Formula & Symmetry & System & Theory & Result \\
\hline
Cu₆TaZr₂ & P6/mmm & - & DFT-r2SCAN & B_0 152 GPa \\
roubaultite (Cu₂U₃O₈(CO₃)₂(OH)₂·4H₂O) & - & - & r2SCAN+rVV10 & μ_0M_s 0.057 T \\
CrLiO₁₄P₄V & P1 & - & r2SCAN+U & EFG V_zz (Li) 0.148 ×10²¹ V/m²; (V_xx − V_yy)/V_zz at the Li site 0.52; magnitude of the Li quadrupole coupling constant 0.143 MHz; highest Li NQR frequency 0.075 MHz; EFG V_zz (Cr) 1.91 ×10²¹ V/m²; (V_xx − V_yy)/V_zz at the Cr site 0.74 \\
Ni₂O₁₀P₂U & C2/m & - & r2SCAN+U & absolute local spin moment on Ni including SOC 1.72 μB \\
Ag₂CdCl₉K₃ & P3̄m1 & - & r2SCAN+rVV10 & R(450 nm) 1 %; R(550 nm) 1 %; R(633 nm) 18 %; R(650 nm) 29 % \\
S₂TeY₃ & P3̄m1 & - & DFT-r2SCAN & theoretical density 5.360 g/cm3; nearest-neighbor distance averaged over all atoms 2.809 Å; unit-cell parameter a 4.045 Å; lattice constant c 10.02 Å; ⟨d_NN⟩ (Y site, 6-fold coordination) 2.879 Å \\
BaBi₂Cd₂H₂Sr & P4mm & 1 + 1 superlattice & PET-OMAD-S (machine-learned potential) & V/N 23.9 Å3/atom \\
F₆O₂Rh & P1̄ & - & r2SCAN+rVV10 & elastic stiffness C11 30.7 GPa; elastic stiffness C12 8.6 GPa; elastic stiffness C13 8.1 GPa; elastic stiffness C22 29.6 GPa; elastic stiffness C33 32.2 GPa \\